Calculated properties

Within r²SCAN, a (0001)-oriented surface of KScO$_2$ in R$\bar{3}$m (terminated by half a layer of K, with O beneath) (remark: The ionisation energy lies outside the usual range, so it may be wrong; The electron affinity lies outside the usual range, so it may be wrong) is found to have an isotropic part of the surface stress tensor (positive for tension) of 0.3 N/m.
Within r²SCAN shifted to the HSE06 gap, RhSnF$_6$ in P$\bar{1}$ is found to have a refractive index for 589 nm light polarised at an angle of 30° to the a-axis of 1.61, a refractive index at 589 nm in a direction 33° from the b axis of 1.63 and a refractive index at 589 nm in a direction 57° from the b axis of 1.69.
Within r²SCAN+SOC, CaFeSi2O6 in C2/c is found to have a μ$_{orb}$ of Fe (spins ∥ [1 0 −0.11]) of 0.060 Bohr magnetons and a Fe orbital moment for magnetization along the b axis of 0.055 Bohr magnetons.
Within r²SCAN+rVV10 shifted to the HSE06 gap, Ru$_3$(CO)$_6$Cl$_6$·8H$_2$O in P$\bar{1}$ is found to have a static index of refraction (electronic only) of 1.76, an electronic dielectric constant of 3.10, a refractive index n (λ = 589 nm) of 1.81, a long-wavelength birefringence of 0.048, a birefringence (λ = 589 nm) of 0.054 and a lowest photon energy with direct absorption coefficient α$_{dir}$ ≥ 1 μm⁻¹ of 2.46 eV.
HfZr3Mo8 in R3m was studied in r²SCAN, where its 5d orbital population per Hf atom (occupied states) equals 2.8, its occupied Hf 5d band centre relative to E$_F$ equals -1.73 eV, its 4d orbital population per Zr atom (occupied states) equals 2.9, its occupied Zr 4d band centre relative to E$_F$ equals -1.69 eV, its 4d orbital population per Mo atom (occupied states) equals 5.2 and its occupied Mo 4d band centre relative to E$_F$ equals -2.28 eV.
Within r²SCAN+rVV10, Ba$_2$ScZrSe$_6$ in Fm$\bar{3}$m is found to have an orbital-resolved DOS at E$_F$ for Ba 5d (eV⁻¹ per Ba atom) of 0.076, an orbital-resolved DOS at E$_F$ for Sc 3d (eV⁻¹ per Sc atom) of 0.009, an orbital-resolved DOS at E$_F$ for Zr 4d (eV⁻¹ per Zr atom) of 0.012 and an orbital-resolved DOS at E$_F$ for Se 4p (eV⁻¹ per Se atom) of 0.56.
YIn3 on ZnO(10-10) was studied in r²SCAN, where its interface energy per unit area equals -1.60 J/m2.
Within r²SCAN, Y$_2$AgZn$_{16}$ in R3m is found to have an ε$_2$^inter(3 eV) of 20 and an ε$_2$^inter(5 eV) of 5.7.
Within r²SCAN, MgCuP in P$\bar{6}$2m is found to have a magnitude of e²qQ/h at the Cu site of 10.3 MHz and a highest ν$_{NQR}$(Cu) of 5.14 MHz.
PtIr$_3$ in Cmmm was studied in PET-MAD-S 1.6 (machine-learned potential), where its E$_{form}$ equals 0.07 eV per atom.
ordered Nb$_2$Te$_{0.75}$S$_{0.25}$ in I4mm was studied in rVV10, where its density of states within about 0.4 eV of the Fermi energy equals 0.684 states/eV per atom, its G$_{VRH}$ equals 30.35 GPa, its modulus of elasticity (Hill average) equals 78.80 GPa, its maximum zone-centre vibrational frequency of the computational cell equals 297.2 cm⁻¹, its formation energy referenced to the P4/nmm phases of Nb$_2$Te and Nb$_2$S equals 3.332 meV/atom and its Poisson's ratio (Hill) equals 0.298.
GeSiBr in P$\bar{3}$m1 (temperature: 300, bands: hse06, carriers: electrons, doping: 19) was studied in r²SCAN's bands fitted to HSE06's (with spin-orbit coupling), where its band gap used in the calculation (HSE06 with spin-orbit coupling) equals 1.55 eV.
Within r²SCAN+rVV10 shifted to the HSE06 gap, C$_{14}$H$_{10}$ClN$_3$S in P$\bar{1}$ is found to have a 589 nm refractive index for polarization 43° off the c-axis of 1.68, a refractive index at 589 nm in a direction 28° from the b axis of 1.92 and a refractive index for 589 nm light polarised at an angle of 28° to the a-axis of 2.01.
Co$_3$Ni$_2$Pt$_2$ in C2/m was studied in r²SCAN, where its V$_{zz}$(Ni) equals -0.65 ×10²¹ V/m², its magnitude of e²qQ/h at the Ni site equals 2.56 MHz and its highest ν$_{NQR}$(Ni) equals 1.47 MHz.
Within HSE, MgCdS2 in P-4m2 is found to have a calculated band gap E$_g$ of 3.03 eV.
Within r²SCAN, IrZn$_2$ in Pnma is found to have an ε$_2$^inter(3 eV) of 12 and an ε$_2$^inter(5 eV) of 12.